[r2SCAN] Zr2AlC MAX phase, S at an interstitial site (remark: with one Al atom pushed out of its site): relaxation volume of one S interstitial = -3.5 Å3